First-principles data

[r2SCAN+rVV10] glassy In30.6Al5.1Si3.5O60.7 (remark: a learned potential made the glass): Cahill-Pohl minimum thermal conductivity at 300 K = 0.92 W/(m K), Cahill-Pohl minimum thermal conductivity at high temperature = 1.0 W/(m K), longitudinal speed of sound = 5.11 km/s, transverse speed of sound = 2.57 km/s
[r2SCAN+rVV10] amorphous Si48Al32Y20 oxide (remark: a learned potential made the glass): Cahill-Pohl minimum thermal conductivity at 300 K = 1.1 W/(m K), Cahill-Pohl minimum thermal conductivity at high temperature = 1.2 W/(m K), longitudinal speed of sound = 5.83 km/s, transverse speed of sound = 3.32 km/s
[r2SCAN+rVV10] glassy indium-tin-selenium (14 at.% In, 8 at.% Sn and 78 at.% Se) (remark: a learned potential made the glass; its conductivities tend to be high): Cahill-Pohl minimum thermal conductivity at 300 K = 0.28 W/(m K), Cahill-Pohl minimum thermal conductivity at high temperature = 0.29 W/(m K), longitudinal speed of sound = 2.37 km/s, transverse speed of sound = 1.28 km/s
[r2SCAN+rVV10] glassy silver-tellurium (18 at.% Ag and 82 at.% Te) (remark: a learned potential made the glass; its conductivities tend to be high): Cahill-Pohl minimum thermal conductivity at 300 K = 0.27 W/(m K), Cahill-Pohl minimum thermal conductivity at high temperature = 0.28 W/(m K), longitudinal speed of sound = 2.47 km/s, transverse speed of sound = 1.28 km/s
[r2SCAN+rVV10] amorphous Zn59Si21W20 oxide (remark: a learned potential made the glass): Cahill-Pohl minimum thermal conductivity at 300 K = 0.81 W/(m K), Cahill-Pohl minimum thermal conductivity at high temperature = 0.88 W/(m K), longitudinal speed of sound = 4.18 km/s, transverse speed of sound = 2.29 km/s
[r2SCAN+rVV10] glassy Sn27.2Mg6.5Ga2.2O64.2 (remark: a learned potential made the glass): Cahill-Pohl minimum thermal conductivity at 300 K = 1.0 W/(m K), Cahill-Pohl minimum thermal conductivity at high temperature = 1.2 W/(m K), longitudinal speed of sound = 5.48 km/s, transverse speed of sound = 2.90 km/s
[r2SCAN+rVV10] amorphous Si41Ca25B19Al15 oxide (remark: a learned potential made the glass): Cahill-Pohl minimum thermal conductivity at 300 K = 1.0 W/(m K), Cahill-Pohl minimum thermal conductivity at high temperature = 1.1 W/(m K), longitudinal speed of sound = 5.49 km/s, transverse speed of sound = 3.02 km/s
[r2SCAN+rVV10] glassy germanium-arsenic-sulfur (37 at.% Ge, 30 at.% As and 33 at.% S) (remark: a learned potential made the glass; its conductivities tend to be high): Cahill-Pohl minimum thermal conductivity at 300 K = 0.46 W/(m K), Cahill-Pohl minimum thermal conductivity at high temperature = 0.48 W/(m K), longitudinal speed of sound = 3.37 km/s, transverse speed of sound = 1.92 km/s
[r2SCAN+rVV10] glassy Al30.9Mg11.4O57.7 (remark: a learned potential made the glass): Cahill-Pohl minimum thermal conductivity at 300 K = 1.4 W/(m K), Cahill-Pohl minimum thermal conductivity at high temperature = 1.8 W/(m K), longitudinal speed of sound = 7.76 km/s, transverse speed of sound = 4.25 km/s
[r2SCAN+rVV10] glassy Si28.9Mg13.6O29.9N27.6 (remark: a learned potential made the glass): Cahill-Pohl minimum thermal conductivity at 300 K = 1.4 W/(m K), Cahill-Pohl minimum thermal conductivity at high temperature = 1.9 W/(m K), longitudinal speed of sound = 8.24 km/s, transverse speed of sound = 4.70 km/s
[r2SCAN+rVV10] glassy Zn20.3Ge9.8W7.5O62.4 (remark: a learned potential made the glass): Cahill-Pohl minimum thermal conductivity at 300 K = 0.74 W/(m K), Cahill-Pohl minimum thermal conductivity at high temperature = 0.79 W/(m K), longitudinal speed of sound = 3.87 km/s, transverse speed of sound = 2.04 km/s
[r2SCAN+rVV10] glassy Si20.3Mg19.5O60.2 (remark: a learned potential made the glass): Cahill-Pohl minimum thermal conductivity at 300 K = 1.2 W/(m K), Cahill-Pohl minimum thermal conductivity at high temperature = 1.5 W/(m K), longitudinal speed of sound = 6.46 km/s, transverse speed of sound = 3.66 km/s
[r2SCAN+rVV10] glassy Zr14.7Ti8.8Ta6.8Lu2.3O67.4 (remark: a learned potential made the glass): Cahill-Pohl minimum thermal conductivity at 300 K = 1.0 W/(m K), Cahill-Pohl minimum thermal conductivity at high temperature = 1.2 W/(m K), longitudinal speed of sound = 5.46 km/s, transverse speed of sound = 2.89 km/s
[r2SCAN+rVV10] amorphous Ge30S40Se30 (remark: a learned potential made the glass; its conductivities tend to be high): Cahill-Pohl minimum thermal conductivity at 300 K = 0.30 W/(m K), Cahill-Pohl minimum thermal conductivity at high temperature = 0.30 W/(m K), longitudinal speed of sound = 2.42 km/s, transverse speed of sound = 1.36 km/s
[r2SCAN+rVV10] glassy Zr20.8La15.1O64.2 (remark: a learned potential made the glass): Cahill-Pohl minimum thermal conductivity at 300 K = 0.87 W/(m K), Cahill-Pohl minimum thermal conductivity at high temperature = 0.97 W/(m K), longitudinal speed of sound = 5.12 km/s, transverse speed of sound = 2.62 km/s
[r2SCAN+rVV10] amorphous Sb29Ge28Si6S37 (remark: a learned potential made the glass; its conductivities tend to be high): Cahill-Pohl minimum thermal conductivity at 300 K = 0.39 W/(m K), Cahill-Pohl minimum thermal conductivity at high temperature = 0.40 W/(m K), longitudinal speed of sound = 3.01 km/s, transverse speed of sound = 1.69 km/s
[r2SCAN+rVV10] glassy Ta16Al9.7Nb5.6O68.7 (remark: a learned potential made the glass): Cahill-Pohl minimum thermal conductivity at 300 K = 0.85 W/(m K), Cahill-Pohl minimum thermal conductivity at high temperature = 0.93 W/(m K), longitudinal speed of sound = 4.45 km/s, transverse speed of sound = 2.51 km/s
[r2SCAN+rVV10] glassy In15.6Ga10.2Sn9Zn4.3O60.9 (remark: a learned potential made the glass): Cahill-Pohl minimum thermal conductivity at 300 K = 0.93 W/(m K), Cahill-Pohl minimum thermal conductivity at high temperature = 1.0 W/(m K), longitudinal speed of sound = 5.13 km/s, transverse speed of sound = 2.53 km/s
[r2SCAN+rVV10] glassy ITZO (Zn:In:Sn = 64:18:18) (remark: a learned potential made the glass): Cahill-Pohl minimum thermal conductivity at 300 K = 0.94 W/(m K), Cahill-Pohl minimum thermal conductivity at high temperature = 1.1 W/(m K), longitudinal speed of sound = 5.17 km/s, transverse speed of sound = 2.51 km/s
[r2SCAN+rVV10] glassy Al29.5Hf6.1Ta2.3O62.1 (remark: a learned potential made the glass): Cahill-Pohl minimum thermal conductivity at 300 K = 1.2 W/(m K), Cahill-Pohl minimum thermal conductivity at high temperature = 1.5 W/(m K), longitudinal speed of sound = 6.45 km/s, transverse speed of sound = 3.48 km/s
[r2SCAN+rVV10] glassy germanium-silicon-tellurium-selenium (29 at.% Ge, 13 at.% Si, 42 at.% Te and 16 at.% Se) (remark: a learned potential made the glass; its conductivities tend to be high): Cahill-Pohl minimum thermal conductivity at 300 K = 0.28 W/(m K), Cahill-Pohl minimum thermal conductivity at high temperature = 0.29 W/(m K), longitudinal speed of sound = 2.44 km/s, transverse speed of sound = 1.36 km/s
[r2SCAN+rVV10] glassy germanium-tellurium-selenium-sulfur (19 at.% Ge, 12 at.% Te, 47 at.% Se and 22 at.% S) (remark: a learned potential made the glass; its conductivities tend to be high): Cahill-Pohl minimum thermal conductivity at 300 K = 0.25 W/(m K), Cahill-Pohl minimum thermal conductivity at high temperature = 0.25 W/(m K), longitudinal speed of sound = 2.13 km/s, transverse speed of sound = 1.14 km/s
[r2SCAN+rVV10] glassy IGTO (Sn:Ga:In = 37:35:28) (remark: a learned potential made the glass): Cahill-Pohl minimum thermal conductivity at 300 K = 0.95 W/(m K), Cahill-Pohl minimum thermal conductivity at high temperature = 1.1 W/(m K), longitudinal speed of sound = 5.15 km/s, transverse speed of sound = 2.58 km/s
[r2SCAN+rVV10] amorphous Si91B9 oxide (remark: a learned potential made the glass; the cells have voids): Cahill-Pohl minimum thermal conductivity at 300 K = 1.0 W/(m K), Cahill-Pohl minimum thermal conductivity at high temperature = 1.2 W/(m K), longitudinal speed of sound = 5.88 km/s, transverse speed of sound = 3.44 km/s